chalcopyrite ZnSnP2 [I-42d] by hybrid DFT (HSE06) => valence-band N_v*K* at the HSE06 level 1.9, smallest eigenvalue of the HSE06 hole effective mass tensor 0.47 m0, maximum effective mass of holes over all directions with the HSE06 hybrid functional 0.51 m0, min[E_VB1(k) − E_VB2(k)] for the top two valence bands near the VBM (HSE06) 0.01 eV, assured hole complexity factor calculated with the HSE06 hybrid functional 1.9, assured hole density-of-states effective mass (HSE06) 0.75 m0